Calculated properties

Co2Ni2GeSi in P4mm, tetragonal
functional: RPA@PBEsol
remark: doubtful: it includes the strain energy of another functional's geometry
formation energy: -0.2 eV/atom

SrLa2SbN in P4/mmm
functional: r2SCAN+rVV10
formation energy: -1.2 eV/atom

TaNb3Ni2Si4 in Cm, monoclinic
functional: LDA
remark: doubtful: it includes the strain energy of another functional's geometry
formation energy: -0.8 eV/atom

Cs2CuAlCl5F in P21/m, monoclinic
functional: HSE06
formation energy: -2.0 eV/atom

Hf3TiC2Ge2 in P3m1
functional: HSE06
formation energy: -0.9 eV/atom

Sr3Sc2O6 in I4/mmm, tetragonal
functional: r2SCAN+rVV10
formation energy: -3.4 eV/atom

LiAuS in Fddd
functional: r²SCAN
formation energy: -0.8 eV/atom

Sr2Ru4Ge2AsP in Amm2
functional: MACE-MPA-0 (machine-learned potential)
formation energy: -0.7 eV/atom